Calculated properties

When AgRbSe (#194) is calculated with HSE06, the unit-cell volume (Z = 2) is 182.3 Å³.